DFT results

With PET-OMat-S (machine-learned potential), we obtain for CuAu-ordered GaAlAs2 (space group P-4m2) a cell volume V (4 atoms) of 94.71 Å³.